Computed values

1. tetragonal ZrTaNb2Ge2 [P4mm, No. 99]: r²SCAN-L cell volume (Z = 1) 107.3 Å³
2. hexagonal La2BiS [P63/mmc, No. 194]: r2SCAN cell volume V 250.4 Å³, number of atoms in the cell 8